DFT results

Formula  Symmetry  Method  Remark  Result
NiZr(BO<sub>3</sub>)<sub>2</sub>  R-3  r2SCAN+U  -  cell volume (hexagonal axes) 292.8 Å³; number of formula units Z 3
Rb<sub>3</sub>Pt<sub>2</sub>Ag  Ibam  r2SCAN+rVV10  -  volume of the unit cell 857.0 Å³; number of atoms in the cell 24
Co<sub>7</sub>Ge  Cmce  r2SCAN  -  volume of the conventional unit cell 357.4 Å³; number of formula units Z 4
ScCuOTe  Pmm2  SevenNet-0 (machine-learned potential)  doubtful: it relaxed to a cell whose proportions differ from the given one's by over 8%  unit-cell volume (4 atoms) 74.71 Å³
NiCo<sub>2</sub>Si<sub>6</sub>  P-3m1  SevenNet-l3i5 (machine-learned potential)  -  cell volume (Z = 1) 116.3 Å³
WSeS  C2/m  r2SCAN+D3(BJ)+SOC  -  cell volume V 463.6 Å³; number of atoms in the cell 24
roquesite (CuInS<sub>2</sub>)  -  r2SCANh  -  cell volume V 339.0 Å³; number of formula units Z 4
ilmenite NaBiO<sub>3</sub>  -  LDA  -  volume of the conventional unit cell (hexagonal axes, Z = 6) 412.8 Å³; volume per atom 13.76 Å³
Nb<sub>3</sub>In  P6<sub>3</sub>/mmc  MS1  -  volume of the unit cell 149.9 Å³; number of atoms in the cell 8
hexagonal InN  -  PET-OMat-S+D3(BJ) (machine-learned potential)  -  unit-cell volume 63.00 Å³; number of atoms in the cell 4
TaWCo<sub>6</sub>  P-6m2  r2SCAN  -  conventional cell volume (Z = 1) 93.92 Å³
GaAlN2  P3m1  LDA  -  cell volume (8 atoms) 85.58 Å³
Ta<sub>2</sub>Ni<sub>9</sub>Zn  I4/mmm  r2SCAN  -  conventional cell volume 279.4 Å³; number of formula units Z 2
Mg3TaRh4  R-3m  r2SCAN  -  unit cell volume (hexagonal axes) 359.8 Å³; number of formula units Z 3
ZnO  P4<sub>2</sub>/mnm  rigid-ion Morse (force field)  -  cell volume (8 atoms) 97.16 Å³
SiC  P3m1  PET-OMAD-S (machine-learned potential)  -  unit cell volume 103.5 Å³; number of atoms in the cell 10
Cs2PdI2Cl2  Pmm2, no. 25  r2SCAN+rVV10  -  volume of the conventional unit cell (Z = 1) 292.4 Å³; volume per atom 41.77 Å³
AgCuAuI<sub>2</sub>Br<sub>2</sub>  C2  GFN1-xTB (tight binding)  doubtful: it relaxed to a cell whose proportions differ from the given one's by over 8%  conventional cell volume 446.0 Å³; number of formula units Z 2; volume per atom 31.85 Å³
LiZn<sub>2</sub>GaAl  F222  PBEsol  -  unit-cell volume 343.1 Å³; number of formula units Z 4; volume per atom 17.15 Å³
CuBiBr2I2  P2/m  PBE+D3(BJ)  -  volume of the unit cell 191.4 Å³; number of formula units Z 1; volume per atom 31.90 Å³
Hf2ZrSiS8  P-42m  r2SCAN  -  cell volume 232.7 Å³; number of atoms in the cell 12; volume per atom 19.39 Å³
LiCa5Zn5Sn  Imm2  AM05  -  cell volume 531.5 Å³; number of formula units Z 2
PbSi<sub>3</sub>CGe<sub>3</sub>  R3m  r2SCAN  -  conventional cell volume (hexagonal axes, Z = 3) 481.3 Å³
Heusler Rh<sub>2</sub>MnGe  -  r2SCAN+rVV10  -  conventional cell volume (16 atoms) 217.8 Å³; volume per atom 13.61 Å³